DFT results

Q: What does r2SCAN+rVV10 shifted to the HSE06 gap give for BiZnO₂I (P2₁/m)?
A: The refractive index at 589 nm (along b) is 2.28, the refractive index at 589 nm (perpendicular to the ab plane) is 2.32 and the refractive index at 589 nm (along a) is 2.44.

Task: estimate the r2SCAN+rVV10 shifted to the HSE06 gap result for Tl₂CdGeS₄ (I4̄2m).
Answer: refractive index at 589 nm (across c) 2.90 and refractive index at 589 nm (along c) 3.04

Q: What does r2SCAN+U shifted to the HSE06 gap give for Cs2VW3O12 (R-3m)?
A: The refractive index at 589 nm (across c) is 2.26 and the refractive index at 589 nm (along c) is 2.43.

Task: estimate the r2SCAN+rVV10 shifted to the HSE06 gap result for C₁₂H₂₈BrN (I4̄).
Answer: refractive index at 589 nm (across c) 1.62 and refractive index at 589 nm (along c) 1.61